Calculated properties

At the r2SCAN+rVV10 level, scheelite RbRuO4 shows a conventional cell volume (Z = 4) of 431.8 Å³. According to HSE, BaLa2O4 (Pnma) has a conventional cell volume of 500.6 Å³, a number of atoms in the cell of 28 and a volume per atom of 17.88 Å³. At the r2SCAN+rVV10 level, AgBi2GaO5 (silver bismuth gallium oxide) (P21, no. 4) shows a conventional cell volume (Z = 2) of 281.7 Å³ and a volume per atom of 15.65 Å³. At the DFT-LDA level, CdZnSeTe (P3m1, no. 156) shows a conventional cell volume of 110.4 Å³ and a number of formula units Z of 1. At the HSE level, Sr2ScBiO6 (strontium scandium bismuth oxide) (R-3, no. 148) shows a conventional cell volume (hexagonal axes, Z = 3) of 414.0 Å³. At the r²SCAN level, KCuTe (potassium copper telluride) (P63/mmc, no. 194) shows a conventional cell volume of 171.6 Å³, a number of formula units Z of 2 and a volume per atom of 28.60 Å³. According to r²SCAN, La4N2Se3 (C2/c, no. 15) has a conventional cell volume (36 atoms) of 920.6 Å³. According to GGA-PBEsol, the Ru-Co-Pt-Ni compound RuCoPtNi (Pmmm, no. 47) (remark: not the ground state) has a conventional cell volume (Z = 1) of 49.41 Å³. At the HSE level, NaHSe (P21/m, no. 11) shows a conventional cell volume of 118.1 Å³ and a number of atoms in the cell of 6. According to GGA-PBEsol, scheelite-type BaWO4 has a conventional cell volume (24 atoms) of 394.7 Å³. According to WC, Cs2PdTe2 (Immm) has a conventional cell volume of 370.4 Å³ and a number of formula units Z of 2. At the GGA-PBEsol level, Sb2GaPAs2 (Imm2, no. 44) shows a conventional cell volume (12 atoms) of 292.5 Å³. At the CHGNet 0.3.0+D3(BJ) (machine-learned potential) level, Cs2InAuBr6 (cesium indium gold bromide) (Fm-3m, no. 225) shows a conventional cell volume (40 atoms) of 1339 Å³ and a volume per atom of 33.46 Å³. At the r²SCAN level, Ti3Nb3Si2 (R32) shows a conventional cell volume (hexagonal axes) of 385.2 Å³ and a number of formula units Z of 3. At the r²SCAN level, RaAs2O6 (P-31m, no. 162) shows a conventional cell volume (9 atoms) of 126.4 Å³ and a volume per atom of 14.05 Å³. According to GGA-PBEsol, cubic perovskite LaAlO3 has a conventional cell volume (Z = 1) of 53.63 Å³ and a volume per atom of 10.73 Å³. According to r²SCAN, Mg2ZnS3 (magnesium zinc sulfide) (Cc, no. 9) has a conventional cell volume (Z = 4) of 518.9 Å³ and a volume per atom of 21.62 Å³. According to r²SCAN, the La-Y-Al compound La3YAl4 (P4/mmm, no. 123) has a conventional cell volume (8 atoms) of 212.8 Å³ and a volume per atom of 26.60 Å³. According to rev-vdW-DF2, CdLuNO (Pmma) has a conventional cell volume (Z = 2) of 123.4 Å³. According to GGA-PBEsol, KNaS (potassium sodium sulfide) (P4/nmm, no. 129) has a conventional cell volume of 152.1 Å³, a number of formula units Z of 2 and a volume per atom of 25.34 Å³. According to PET-OMat-S (machine-learned potential), ZrNiSi4 (zirconium nickel silicide) (R-3m, no. 166) has a conventional cell volume (hexagonal axes) of 285.8 Å³, a number of atoms in the cell of 18 and a volume per atom of 15.88 Å³. According to r2SCAN+rVV10, C14H15N5O4 (P-1, no. 2) has a conventional cell volume of 702.2 Å³, a number of formula units Z of 2 and a volume per atom of 9.240 Å³. At the r²SCAN level, La2PoO2 (I4/mmm, no. 139) shows a conventional cell volume of 231.4 Å³ and a number of formula units Z of 2. At the r²SCAN level, AgAs6 (silver arsenide) (R-3, no. 148) shows a conventional cell volume (hexagonal axes) of 467.7 Å³, a number of atoms in the cell of 21 and a volume per atom of 22.27 Å³.